Simulation summary

According to r²SCAN, W3TcAs8 [C2/m, #12] has a unit cell volume (48 atoms) of 812.6 Å³.
At the r²SCAN level, NiIn31S32 [Cm, #8] shows a cell volume V of 3124 Å³ and a number of atoms in the cell of 128.
At the GFN1-xTB (tight binding) level, zinc-blende InP [F-43m] shows a unit cell volume of 213.4 Å³ and a number of formula units Z of 4.
At the r²SCAN level, Fe6ZnGe [P4/mmm, #123] shows a unit cell volume of 96.13 Å³ and a number of formula units Z of 1.
At the PET-OMAD-S (machine-learned potential) level, theta-alumina shows a unit cell volume of 188.7 Å³ and a number of formula units Z of 4.
At the PET-OMAD-S (machine-learned potential) level, Cd7SeTe6 [R3m, #160] shows a conventional cell volume (hexagonal axes, 42 atoms) of 1400 Å³ and a volume per atom of 33.34 Å³.
According to r²SCAN, Pd2CuSn [Pmmn, #59] has a unit cell volume (Z = 2) of 122.7 Å³.
At the PBEsol level, AgSbSe3 [C2/m, #12] shows a unit cell volume of 528.5 Å³ and a number of formula units Z of 4.
At the r²SCAN level, SrAlSi [P-6m2] shows a unit-cell volume (3 atoms) of 74.78 Å³.
At the PBEsol level, Ba4Zn3Al [Pmm2] shows a volume of the conventional unit cell of 267.2 Å³, a number of atoms in the cell of 8 and a volume per atom of 33.39 Å³.
According to HSEsol, chalcopyrite magnesium silicon phosphide [I-42d, #122] has a cell volume V of 328.0 Å³, a number of atoms in the cell of 16 and a volume per atom of 20.50 Å³.
At the r²SCAN level, Nb3Co2Si [Fd-3m, #227] shows a cell volume (Z = 16) of 1383 Å³.
According to r2SCANh, AgMgVSO3 [P1, #1] has a volume of the unit cell of 122.9 Å³ and a number of formula units Z of 1.
According to r²SCAN, MgPd4Ag3 [I4/mmm, #139] has a unit cell volume of 254.4 Å³ and a number of atoms in the cell of 16.
According to PBEsol, Ti6Si2C [P4/mmm] has a cell volume (9 atoms) of 128.7 Å³.
According to r2SCAN+D4, Cd2ZnSSe2 [P3m1, #156] has a unit cell volume of 151.6 Å³ and a number of formula units Z of 1.
According to PBEsol, Ti2TaNbN4 [I4/mmm, #139] has a cell volume V of 159.1 Å³, a number of formula units Z of 2 and a volume per atom of 9.944 Å³.
At the r2SCAN+rVV10 level, Cs3SbTe4 [P1, #1] shows a cell volume V of 365.9 Å³ and a number of atoms in the cell of 8.
According to r2SCAN+D4, Mg2AgF5 [Cmcm] has a unit cell volume of 391.3 Å³ and a number of formula units Z of 4.
At the MACE-MPA-0 (machine-learned potential) level, Zn2SeTe [P3m1, #156] shows a volume of the unit cell (4 atoms) of 106.9 Å³.
At the r²SCAN level, BaYZn4 [Immm, #71] shows a conventional cell volume of 285.2 Å³, a number of formula units Z of 2 and a volume per atom of 23.76 Å³.
According to r²SCAN, Ta2Mn3Co [R-3m, #166] has a unit-cell volume (hexagonal axes) of 247.1 Å³, a number of formula units Z of 3 and a volume per atom of 13.73 Å³.
According to r2SCAN+rVV10, Ba2Ag3SnSb4 [P-4m2, #115] has a unit cell volume of 284.2 Å³ and a number of formula units Z of 1.
At the r²SCAN level, ZrTiN2 [P4/mmm, #123] shows a volume of the unit cell of 43.81 Å³, a number of formula units Z of 1 and a volume per atom of 10.95 Å³.
At the PBEsol level, bismuth antimonide [P2/m, #10] shows a unit-cell volume of 389.6 Å³ and a number of atoms in the cell of 12.
According to WC, Cs4PdNiSb4 [C2/m, #12] has a cell volume V (Z = 2) of 731.8 Å³.
According to r²SCAN, SrMg2Sb2 [P-3m1, #164] has a cell volume (Z = 1) of 151.9 Å³.
At the HSE06 level, Mo13O33 [C2, #5] shows a unit cell volume (92 atoms) of 1200 Å³ and a volume per atom of 13.04 Å³.
According to PBE, ScAlBr6 [R-3, #148] has a cell volume V (hexagonal axes, 24 atoms) of 674.6 Å³.
At the r2SCAN+rVV10 level, NaAsSe2 [Cc, #9] shows a unit cell volume (16 atoms) of 412.0 Å³.
At the PBE level, Li4AuInSn2 [R-3m, #166] shows a unit cell volume (hexagonal axes, Z = 3) of 440.3 Å³ and a volume per atom of 18.34 Å³.
According to r²SCAN, W2CuAl5 [P4/mmm, #123] has a unit-cell volume (8 atoms) of 115.8 Å³.